When Sr₂CuNiN₂ (Pmmm) is calculated with r2SCAN meta-GGA, the plasma frequency is 3.02 eV, the rms Fermi velocity is 4.86 ×10⁵ m/s, the resistivity times mean free path is 26.6 ×10⁻¹⁶ Ω m², the lowest plasma frequency is 0.90 eV, the highest plasma frequency is 5.05 eV and the resistivity times mean free path along best axis is 9.52 ×10⁻¹⁶ Ω m².
When Na₄PbCe₃S₈ (R3̄m) is calculated with r2SCAN meta-GGA, the plasma frequency is 0.13 eV, the rms Fermi velocity is 0.10 ×10⁵ m/s, the resistivity times mean free path is 394 ×10⁻¹⁶ Ω m², the lowest plasma frequency is 0.02 eV, the highest plasma frequency is 0.16 eV and the resistivity times mean free path along best axis is 270 ×10⁻¹⁶ Ω m².
We ran r2SCAN meta-GGA on LaPdAl₁₁ (C2/m) and found that its plasma frequency is 5.83 eV, its rms Fermi velocity is 7.36 ×10⁵ m/s, its resistivity times mean free path is 11.5 ×10⁻¹⁶ Ω m², its lowest plasma frequency is 4.76 eV, its highest plasma frequency is 6.80 eV and its resistivity times mean free path along best axis is 8.85 ×10⁻¹⁶ Ω m².
When Ca₂AgAtO₆ (R3) is calculated with r2SCAN meta-GGA, the plasma frequency is 0.40 eV, the rms Fermi velocity is 1.39 ×10⁵ m/s, the resistivity times mean free path is 515 ×10⁻¹⁶ Ω m², the lowest plasma frequency is 0.37 eV, the highest plasma frequency is 0.45 eV and the resistivity times mean free path along best axis is 407 ×10⁻¹⁶ Ω m².
We ran r2SCAN meta-GGA on In₈GaBi₂ (C2/m) and found that its plasma frequency is 5.10 eV, its rms Fermi velocity is 8.30 ×10⁵ m/s, its resistivity times mean free path is 16.7 ×10⁻¹⁶ Ω m², its lowest plasma frequency is 4.52 eV, its highest plasma frequency is 5.61 eV and its resistivity times mean free path along best axis is 14.5 ×10⁻¹⁶ Ω m².
When Mn₂RhPd (Cmmm) is calculated with r2SCAN meta-GGA, the plasma frequency is 4.43 eV, the rms Fermi velocity is 4.30 ×10⁵ m/s, the resistivity times mean free path is 11.4 ×10⁻¹⁶ Ω m², the lowest plasma frequency is 4.05 eV, the highest plasma frequency is 4.82 eV and the resistivity times mean free path along best axis is 9.76 ×10⁻¹⁶ Ω m².
We ran r2SCAN meta-GGA on WAl₆Ge (Pm3̄) and found that its plasma frequency is 3.44 eV, its rms Fermi velocity is 4.58 ×10⁵ m/s and its resistivity times mean free path is 22.9 ×10⁻¹⁶ Ω m².
When Hf₂RhSi₂ (P4/mbm) is calculated with r2SCAN meta-GGA, the plasma frequency is 2.35 eV, the rms Fermi velocity is 2.68 ×10⁵ m/s, the resistivity times mean free path is 27.8 ×10⁻¹⁶ Ω m², the lowest plasma frequency is 1.61 eV, the highest plasma frequency is 3.38 eV and the resistivity times mean free path along best axis is 14.9 ×10⁻¹⁶ Ω m².
When LaAuGa2 (Cmcm) is calculated with r2SCAN meta-GGA, the plasma frequency is 4.58 eV, the rms Fermi velocity is 6.12 ×10⁵ m/s, the resistivity times mean free path is 14.9 ×10⁻¹⁶ Ω m², the lowest plasma frequency is 3.18 eV, the highest plasma frequency is 5.33 eV and the resistivity times mean free path along best axis is 11.1 ×10⁻¹⁶ Ω m².
When Au4InSi (P-1) is calculated with r2SCAN meta-GGA, the plasma frequency is 4.64 eV, the rms Fermi velocity is 7.82 ×10⁵ m/s, the resistivity times mean free path is 19.2 ×10⁻¹⁶ Ω m², the lowest plasma frequency is 3.84 eV, the highest plasma frequency is 5.22 eV and the resistivity times mean free path along best axis is 15.6 ×10⁻¹⁶ Ω m².
We ran r2SCAN meta-GGA on ScCoIrAl (F4̄3m) and found that its plasma frequency is 1.36 eV, its rms Fermi velocity is 3.27 ×10⁵ m/s and its resistivity times mean free path is 101 ×10⁻¹⁶ Ω m².
We ran r2SCAN meta-GGA on Hf₂TiNiPd₃As₄ (Pm) and found that its plasma frequency is 0.82 eV, its rms Fermi velocity is 1.98 ×10⁵ m/s, its resistivity times mean free path is 157 ×10⁻¹⁶ Ω m², its lowest plasma frequency is 0.44 eV, its highest plasma frequency is 1.10 eV and its resistivity times mean free path along best axis is 85.3 ×10⁻¹⁶ Ω m².
We ran r2SCAN meta-GGA on GdOs2 (P63/mmc) and found that its plasma frequency is 3.88 eV, its rms Fermi velocity is 3.44 ×10⁵ m/s, its resistivity times mean free path is 12.0 ×10⁻¹⁶ Ω m², its lowest plasma frequency is 3.61 eV, its highest plasma frequency is 4.37 eV and its resistivity times mean free path along best axis is 9.44 ×10⁻¹⁶ Ω m².
We ran r2SCAN meta-GGA on CaPtGa (P6₃/mmc) and found that its plasma frequency is 6.35 eV, its rms Fermi velocity is 7.47 ×10⁵ m/s, its resistivity times mean free path is 9.91 ×10⁻¹⁶ Ω m², its lowest plasma frequency is 5.27 eV, its highest plasma frequency is 6.83 eV and its resistivity times mean free path along best axis is 8.57 ×10⁻¹⁶ Ω m².
We ran r2SCAN meta-GGA on Co₂TiIn (Fm3̄m) and found that its plasma frequency is 3.64 eV, its rms Fermi velocity is 4.87 ×10⁵ m/s and its resistivity times mean free path is 19.1 ×10⁻¹⁶ Ω m².
We ran r2SCAN meta-GGA on V₂Ga₅ (P4/mbm) and found that its plasma frequency is 1.64 eV, its rms Fermi velocity is 2.85 ×10⁵ m/s, its resistivity times mean free path is 57.9 ×10⁻¹⁶ Ω m², its lowest plasma frequency is 1.16 eV, its highest plasma frequency is 1.83 eV and its resistivity times mean free path along best axis is 48.6 ×10⁻¹⁶ Ω m².